DFT results

With r2SCAN, we obtain for AlNiPd2 [I4/mmm, No. 139] an interband ε2 (0.5 eV) of 73, an interband ε2 (0.75 eV) of 48, an interband ε2 (1 eV) of 42, an interband ε2 (1.25 eV) of 39, an interband ε2 (1.5 eV) of 26 and an interband ε2 (2 eV) of 19.

Calculations on Al2In2Sr3 [Immm, No. 71] with r2SCAN yield an interband ε2 (3 eV) of 7.9 and an interband ε2 (5 eV) of 4.7.